DFT results

According to r2SCAN+rVV10, ZrHSCl (R3m) has an exfoliation energy of 19.9 meV/Å², an exfoliation energy of 53 meV/atom, an exfoliation energy from a better stacking of 20.1 meV/Å² and a layer step in vacuum level of 1.41 eV.